DFT results

| Compound | Space group | Theory | Calculated minimum direct gap minus fundamental gap from GLLB-SC [eV] |
|---|---|---|---|
| Cu2WSe4 | I-42m | GLLB-SC | 0.23 |